{"compound": "TeS2", "space_group": "P-3m1, #164", "method": "r2SCAN+D3(BJ)", "unit-cell volume (Z = 1) [Å³]": 73.08}